DFT results

When K4UO5 (space group P-1) is calculated with DFT-r2SCAN, the unit cell volume (Z = 2) is 359.0 Å³. We ran PET-OMat-S (machine-learned potential) on Sn2Pb2SSeTe2 (space group R3m, rhombohedral) and found that its unit cell volume (hexagonal axes) is 735.8 Å³ and its number of formula units Z is 3.